DFT results

crystal	symmetry	case	method	(001) out-of-plane strain [%]
Al5HfNi2	I4/mmm, no. 139	(001) biaxial strain, ε = -1.5%	r2SCAN meta-GGA	1.098
As2CuTb	P4/nmm, no. 129	(001) biaxial strain, ε = -0.75%	GGA-PBEsol	0.717